- CaGe2O5 (P-1), Li on Ca's site: r²SCAN with HSE06 band edges (remark: further charges may be stable) emission width at 300 K (electron capture at charge 0) 0.70 eV
- orthorhombic Mg2SnGeN4 (Pmn21), Al at the Ge position: r²SCAN with HSE06 band edges (remark: further charges may be stable) emission width at 300 K (electron capture at charge 0) 0.45 eV
- rutile titanium(IV) oxide (P42/mnm), Pt at the Ti position: hybrid DFT (HSE06) emission width at 300 K (electron capture at charge +1) 0.61 eV
- Ga2Al2As2O9 (Pbam), Si on Ga's site: r²SCAN with HSE06 band edges emission width at 300 K (hole capture at charge 0) 0.78 eV
- 2H-molybdenum(IV) sulfide, K at the Mo position: hybrid DFT (HSE06) emission width at 300 K (electron capture at charge -1) 0.24 eV
- tetragonal Mg2CdZnS4 (I-42m), Li at the Cd position: r²SCAN with HSE06 band edges (remark: further charges may be stable) emission width at 300 K (electron capture at charge 0) 0.46 eV
- delafossite AgScO2 (R-3m), H at an interstitial site: r²SCAN with HSE06 band edges emission width at 300 K (hole capture at charge -1) 0.40 eV
- trigonal YAlTeO6 (P-31c), F at the O position: r²SCAN with HSE06 band edges (remark: further charges may be stable) emission width at 300 K (hole capture at charge -1) 0.74 eV
- La4SiO8 (Pnma), Cr on La's site, site 4c at 0.01 0.25 0.01: r²SCAN with HSE06 band edges emission width at 300 K (electron capture at charge +1) 0.81 eV
- cubic barium aluminum niobate (Fm-3m), interstitial O: r²SCAN with HSE06 band edges emission width at 300 K (hole capture at charge -1) 0.85 eV
- pre-perovskite lead titanium oxide (I4/m), Tl at the Pb position: r²SCAN with HSE06 band edges emission width at 300 K (electron capture at charge 0) 0.64 eV
- zinc orthosilicate-III (Pnma), Zn-on-Si antisite defect: r²SCAN with HSE06 band edges (remark: further charges may be stable) emission width at 300 K (electron capture at charge -1) 0.58 eV